{"formula": "Ta3AlB4", "sg": "Pmmm", "xc": "r2SCAN", "cell volume (Z = 1) [Å³]": 86.64}
{"formula": "ordered W0.5Mo0.5S1.5Se0.5", "sg": "Cm", "xc": "MACE-MPA-0+D3(BJ) (machine-learned potential)", "unit-cell volume [Å³]": 221.7, "number of atoms in the cell": 12}
{"formula": "PbB2O3F2", "sg": "P31m", "xc": "r2SCAN+rVV10", "unit-cell volume [Å³]": 81.76, "number of atoms in the cell": 8, "volume per atom [Å³]": 10.22}
{"formula": "NbNF2", "sg": "Pna2_1", "xc": "r2SCAN+rVV10", "unit-cell volume [Å³]": 233.8, "number of atoms in the cell": 16}
{"formula": "PbGeCO", "sg": "P3m1", "xc": "rev-vdW-DF2", "conventional cell volume (Z = 1) [Å³]": 65.20}
{"formula": "Pd3FePt4", "sg": "P4/mmm", "xc": "HISS", "remark": "doubtful", "volume of the conventional unit cell [Å³]": 119.0, "number of formula units Z": 1}
{"formula": "γ′-TiNi3", "xc": "EAM (force field)", "unit cell volume (4 atoms) [Å³]": 48.80}
{"formula": "Al3B3N3Sb2P", "sg": "P31m", "xc": "PBEsol", "volume of the unit cell [Å³]": 159.3, "number of formula units Z": 1}
{"formula": "SrLaNbVO6", "sg": "Pc", "xc": "r2SCAN", "volume of the conventional unit cell (Z = 2) [Å³]": 253.4}
{"formula": "Rb2SrZn2S4", "sg": "C2/m", "xc": "LDA", "unit-cell volume [Å³]": 442.7, "number of formula units Z": 2, "volume per atom [Å³]": 24.60}
{"formula": "CaAuCu", "sg": "Imm2", "xc": "HSE06", "volume of the conventional unit cell [Å³]": 250.6, "number of atoms in the cell": 12, "volume per atom [Å³]": 20.88}
{"formula": "RuCuAl4", "sg": "P4/nmm", "xc": "PET-OMat-S (machine-learned potential)", "cell volume V (Z = 2) [Å³]": 198.3}
{"formula": "Y2Co2Ga", "sg": "Immm", "xc": "r2SCAN", "unit-cell volume [Å³]": 188.5, "number of formula units Z": 2}
{"formula": "TaPt5Si", "sg": "P4/mmm", "xc": "r2SCAN", "conventional cell volume [Å³]": 108.7, "number of atoms in the cell": 7}
{"formula": "LaYScBiO6", "sg": "Pm", "xc": "MACE-MPA-0 (machine-learned potential)", "unit cell volume [Å³]": 158.2, "number of atoms in the cell": 10, "volume per atom [Å³]": 15.82}
{"formula": "IrPt4Cu9Ga2", "sg": "P4/mmm", "xc": "r2SCAN+rVV10", "cell volume (16 atoms) [Å³]": 206.1}